## HfO2 (Pca21), vacancy of Hf next to interstitial H
HSE06 results
remark: the host may rearrange around v_Hf–H_i(0)
spin magnetic moment in the 0 charge state: 1 μB

## α-Al2O3 (R-3c), La on Al's site next to interstitial O
HSE06 results
spin magnetic moment in the +2 charge state: 2 μB
spin magnetic moment in the +1 charge state: 1 μB
spin magnetic moment in the 0 charge state: 0 μB
spin magnetic moment in the -2 charge state: 0 μB

## β-Ga2O3 (C2/m), F on O's site next to Ge on Ga's site
HSE06 results
spin magnetic moment in the +2 charge state: 0 μB
spin magnetic moment in the 0 charge state: 0 μB